compound	space group	functional	plasma frequency [eV]	rms Fermi velocity [×10⁵ m/s]	resistivity times mean free path [×10⁻¹⁶ Ω m²]	lowest plasma frequency [eV]	highest plasma frequency [eV]	resistivity times mean free path along best axis [×10⁻¹⁶ Ω m²]
BaAgSi₂	Cmcm	r2SCAN	3.47	5.71	25.2	2.68	3.96	19.2
PuPtIn	P6̄2m	r2SCAN	1.73	1.60	30.5	1.42	2.21	20.6
luberoite (Pt₅Se₄)	-	r2SCAN	3.24	4.84	24.8	2.80	3.48	22.4
Th₆Sb₃AsP₂	C2/m	r²SCAN+rVV10	2.54	4.30	34.5	1.42	2.96	25.8